Simulation summary

Q: What does r²SCAN give for Ca2MgMn2P2O2 (I4/mmm)?
A: The volume per atom is 15.3 A^3/atom.

Q: What does r2SCAN+rVV10 give for Mg7Rh4Sb7 (#146) (no spin)?
A: The calculated E_gap is 0.00 eV.

Task: estimate the r2SCAN with HSE06 band edges result for substitutional N on the O site in brannerite-type ZnV2O6 (site 4i at 0.31 0 0.43) (remark: further charges may be stable).
Answer: number of unpaired electrons in the +3 charge state 0.00, number of unpaired electrons in the +2 charge state 1, number of unpaired electrons in the +1 charge state 0.00 and number of unpaired electrons in the -1 charge state 0.00

Q: What does HSE06 give for the (100) surface of Rb2BeF4 (Pnma) (ending in Rb over F, from the bulk band edges)?
A: The VBM depth below vacuum is 8.35 eV.